DFT results

According to HSE06+D3, SOCl2 (P21/c) (remark: doubtful) has a hole effective mass (harmonic mean over directions) of 6.118 m_e.
At the HSE06 level, monoclinic Ga$_2$LaAg$_3$O$_6$ (C2/m) (under uniaxial strain of -2% in the [100] direction) (remark: doubtful) shows a hole effective mass (harmonic mean over directions) of 1.210 m_e.